monoclinic Nb2MgO6 (C2/m) by r²SCAN → modulus of the niobium nuclear quadrupole coupling e²Qq/h 55.9 MHz, highest Nb NQR frequency 9.05 MHz
C20H15BrO3S (P21) by r2SCAN+rVV10 → modulus of the bromine nuclear quadrupole coupling e²Qq/h 572 MHz, highest Br NQR frequency 287 MHz
tetragonal MoLa2O5 (I4/m) by r2SCAN+U → modulus of the molybdenum nuclear quadrupole coupling e²Qq/h 11.7 MHz, highest Mo NQR frequency 3.50 MHz
monoclinic Pd3NiCo (P21/m) by r²SCAN → modulus of the nickel nuclear quadrupole coupling e²Qq/h 6.81 MHz, highest Ni NQR frequency 3.88 MHz
orthorhombic MoTl2O2F4 (Ama2) by r²SCAN → modulus of the oxygen nuclear quadrupole coupling e²Qq/h 3.41 MHz, highest O NQR frequency 1.01 MHz
cubic AmAgFr2Br6 (Fm-3m) by r2SCAN+rVV10 → modulus of the bromine nuclear quadrupole coupling e²Qq/h 101 MHz, highest Br NQR frequency 50.3 MHz
orthorhombic CrCuCs2Se4 (Fddd) by r2SCAN+rVV10 → modulus of the copper nuclear quadrupole coupling e²Qq/h 13.9 MHz, highest Cu NQR frequency 6.95 MHz, principal EFG component Vzz at the Cr site 0.63 ×10²¹ V/m², ηQ(Cr) 0.29, modulus of the chromium nuclear quadrupole coupling e²Qq/h 2.27 MHz, highest Cr NQR frequency 1.15 MHz
orthorhombic CaBi2O7B2 (Pnma) by r2SCAN+rVV10 → modulus of the bismuth nuclear quadrupole coupling e²Qq/h 505 MHz, highest Bi NQR frequency 82.8 MHz, principal EFG component Vzz at the B site 3.10 ×10²¹ V/m², ηQ(B) 0.24, modulus of the boron nuclear quadrupole coupling e²Qq/h 3.04 MHz, highest B NQR frequency 1.53 MHz